Simulation summary

Compound  Space group  Theory  Result
Al$_{2}$FeOV$_{4}$  P$\bar{3}$m1, trigonal  PBEsol  unit cell volume (8 atoms) 95.39 Å³
Cu$_{4}$Se$_{2}$SiSnTe$_{4}$  Cm, monoclinic  PBEsol  cell volume 598.3 Å³; number of formula units Z 2
cubic BiRb$_{3}$  -  SevenNet-l3i5 (machine-learned potential)  volume of the unit cell (16 atoms) 765.9 Å³
Mg$_{2}$SeTe  I$\bar{4}$2d, tetragonal  vdW-DF  volume of the conventional unit cell 508.9 Å³; number of formula units Z 4
AgNaIn2Te4  I-4  r2SCAN  volume of the conventional unit cell 577.9 Å³; number of atoms in the cell 16
TiW  Cmmm, orthorhombic  PBEsol  unit cell volume 62.58 Å³; number of formula units Z 2
S$_{3}$Se$_{3}$Sn$_{2}$Ti  Cm, monoclinic  rev-vdW-DF2  volume of the conventional unit cell 425.6 Å³; number of atoms in the cell 18
TiAl  Pmma  r2SCAN  volume of the unit cell (12 atoms) 193.6 Å³
Ag$_{2}$In$_{2}$TiZr  P$\bar{4}$m2, tetragonal  PET-MAD-S 1.6 (machine-learned potential)  conventional cell volume 131.7 Å³; number of formula units Z 1
Li$_{3}$NiO$_{8}$V$_{3}$  C2, monoclinic  PBE+U  volume of the conventional unit cell (Z = 2) 296.1 Å³
MgY2SiO6  R-3  BEEF-vdW  volume of the unit cell (hexagonal axes, Z = 3) 318.2 Å³; volume per atom 10.61 Å³
Ba2In2O5  Pbam  r2SCAN+U  volume of the unit cell 294.5 Å³; number of formula units Z 2